DFT results

Compound	Space group	Functional	Result	expt.
Au1 C2 S1 Ta4	P-6m2	r²SCAN	hull distance 70 meV per atom; cohesive energy of the solid 7.34 eV/atom; density of states at the Fermi energy 0.28 per eV per atom; band value of the electronic specific heat coefficient 5.20 mJ/(mol K²); density 14.32 g cm⁻³; SOC-corrected formation energy -0.663 eV/atom	-
Mo6 Ta1 Ti1	P4/mmm	r²SCAN	hull distance 37 meV per atom; cohesive energy of the solid 5.92 eV/atom; density of states at the Fermi energy 0.56 per eV per atom; band value of the electronic specific heat coefficient 10.48 mJ/(mol K²); density 10.54 g cm⁻³; SOC-corrected formation energy -0.118 eV/atom	-
Sc2VRu3	Cmmm	r²SCAN	hull distance 0.0 meV per atom; cohesive energy of the solid 5.82 eV/atom; density of states at the Fermi energy 0.31 per eV per atom; band value of the electronic specific heat coefficient 4.32 mJ/(mol K²); density 8.06 g cm⁻³	-
TiNb2As	I-4	r²SCAN	hull distance 28 meV per atom; cohesive energy of the solid 5.68 eV/atom; density of states at the Fermi energy 0.68 per eV per atom; band value of the electronic specific heat coefficient 6.44 mJ/(mol K²); density 7.53 g cm⁻³	-
Au4 Ca1 Mg1	P6/mmm	r²SCAN	hull distance 82 meV per atom; cohesive energy of the solid 3.46 eV/atom; density of states at the Fermi energy 0.32 per eV per atom; band value of the electronic specific heat coefficient 4.56 mJ/(mol K²); density 11.37 g cm⁻³; SOC-corrected formation energy -0.549 eV/atom	-
Al1 Cu2 Mn1 Se4	I-42m	r²SCAN	hull distance 8 meV per atom; cohesive energy of the solid 3.75 eV/atom; density of states at the Fermi energy 0.41 per eV per atom; band value of the electronic specific heat coefficient 7.76 mJ/(mol K²); density 4.94 g cm⁻³	-
Ti (titanium)	R-3m	r²SCAN	hull distance 49 meV per atom; cohesive energy of the solid 4.64 eV/atom; density of states at the Fermi energy 1.03 per eV per atom; band value of the electronic specific heat coefficient 2.43 mJ/(mol K²); density 4.58 g cm⁻³	Ti (P63/mmc): cohesive energy 4.855 eV per atom (0 K); Ti (phase not stated): Sommerfeld coefficient 3.35 mJ/(mol K²) (1.8 to 4.2 K, low-temperature calorimetry); Ti (α, hcp, P63/mmc): density 4.51 g/cm³ (293 K)
Pd4 Sc2 Y1 Zn1	R-3m	r²SCAN	hull distance 66 meV per atom; cohesive energy of the solid 4.56 eV/atom; density of states at the Fermi energy 0.66 per eV per atom; band value of the electronic specific heat coefficient 12.48 mJ/(mol K²); density 7.73 g cm⁻³	-
Cl12 Rh1 Sc7	R-3	r²SCAN	hull distance 15 meV per atom; cohesive energy of the solid 4.55 eV/atom; density of states at the Fermi energy 0.18 per eV per atom; band value of the electronic specific heat coefficient 8.6 mJ/(mol K²); density 2.96 g cm⁻³	-
Al1 Ga1 Sc1 Zr1	P2/m	r²SCAN	hull distance 108 meV per atom; cohesive energy of the solid 4.56 eV/atom; density of states at the Fermi energy 0.56 per eV per atom; band value of the electronic specific heat coefficient 5.28 mJ/(mol K²); density 5.11 g cm⁻³	-
Ca1 P1 Pt3	I4mm	r²SCAN	hull distance 20 meV per atom; cohesive energy of the solid 5.45 eV/atom; density of states at the Fermi energy 0.67 per eV per atom; band value of the electronic specific heat coefficient 7.85 mJ/(mol K²); density 12.52 g cm⁻³; SOC-corrected formation energy -0.915 eV/atom	-
Au1 Cu1 Se4 Sn2	Fmm2	r²SCAN+rVV10	hull distance 136 meV per atom; cohesive energy of the solid 3.43 eV/atom; density of states at the Fermi energy 0.47 per eV per atom; band value of the electronic specific heat coefficient 8.88 mJ/(mol K²); density 6.90 g cm⁻³; SOC-corrected formation energy -0.212 eV/atom	-
Au3 Ca3 Ga8	C2/m	r²SCAN	hull distance 44 meV per atom; cohesive energy of the solid 3.34 eV/atom; density of states at the Fermi energy 0.27 per eV per atom; band value of the electronic specific heat coefficient 8.8 mJ/(mol K²); density 7.79 g cm⁻³; SOC-corrected formation energy -0.552 eV/atom	-
Cu1 Sc2 Y1	Immm	r²SCAN	hull distance 80 meV per atom; cohesive energy of the solid 4.09 eV/atom; density of states at the Fermi energy 1.16 per eV per atom; band value of the electronic specific heat coefficient 10.96 mJ/(mol K²); density 4.38 g cm⁻³	-
CoNi4	I4/m	r²SCAN	hull distance 18 meV per atom; cohesive energy of the solid 4.66 eV/atom; density of states at the Fermi energy 1.21 per eV per atom; band value of the electronic specific heat coefficient 14.25 mJ/(mol K²); density 9.25 g cm⁻³	-
Ba1 C2 Fe2	I4/mmm	r²SCAN	hull distance 161 meV per atom; cohesive energy of the solid 5.24 eV/atom; density of states at the Fermi energy 0.44 per eV per atom; band value of the electronic specific heat coefficient 5.15 mJ/(mol K²); density 6.41 g cm⁻³	-
Na3CmF8	I4/mmm	r²SCAN	hull distance 0.0 meV per atom; cohesive energy of the solid 4.16 eV/atom; density of states at the Fermi energy 0.43 per eV per atom; band value of the electronic specific heat coefficient 1.21 ×10⁻⁴ k_B/K per atom; density 4.99 g cm⁻³; net magnetic moment 5 μB per formula unit	-
Sc3Rh5	Cmmm	r²SCAN	hull distance 43 meV per atom; cohesive energy of the solid 5.73 eV/atom; density of states at the Fermi energy 0.75 per eV per atom; band value of the electronic specific heat coefficient 14.08 mJ/(mol K²); density 8.61 g cm⁻³	-
NiInZrTe3	P21/m	r²SCAN+rVV10	hull distance 89 meV per atom; cohesive energy of the solid 4.10 eV/atom; density of states at the Fermi energy 0.43 per eV per atom; band value of the electronic specific heat coefficient 6.12 mJ/(mol K²); density 6.60 g cm⁻³; SOC-corrected formation energy -0.589 eV/atom	-
Y12Co6Bi	Im-3	r²SCAN	hull distance 13 meV per atom; cohesive energy of the solid 4.41 eV/atom; density of states at the Fermi energy 0.53 per eV per atom; band value of the electronic specific heat coefficient 23.8 mJ/(mol K²); density 5.82 g cm⁻³; SOC-corrected formation energy -0.192 eV/atom	-
C1 In1 Ru1 Y2	P4/mmm	r²SCAN	hull distance 0.0 meV per atom; cohesive energy of the solid 5.44 eV/atom; density of states at the Fermi energy 0.54 per eV per atom; band value of the electronic specific heat coefficient 6.35 mJ/(mol K²); density 6.80 g cm⁻³	-
Al3 Hf2 N3 Ti4	C2/c	r²SCAN	hull distance 2 meV per atom; cohesive energy of the solid 5.98 eV/atom; density of states at the Fermi energy 0.43 per eV per atom; band value of the electronic specific heat coefficient 12.1 mJ/(mol K²); density 6.76 g cm⁻³; SOC-corrected formation energy -1.258 eV/atom	-
La1 N1 Rh1	P4_2/mmc	r²SCAN	hull distance 9 meV per atom; cohesive energy of the solid 5.73 eV/atom; density of states at the Fermi energy 0.31 per eV per atom; band value of the electronic specific heat coefficient 2.22 mJ/(mol K²); density 7.87 g cm⁻³	-
Pt7 Si2 Zn1	I4/mmm	r²SCAN	hull distance 0.0 meV per atom; cohesive energy of the solid 5.68 eV/atom; density of states at the Fermi energy 0.40 per eV per atom; band value of the electronic specific heat coefficient 9.4 mJ/(mol K²); density 16.23 g cm⁻³; SOC-corrected formation energy -0.583 eV/atom	-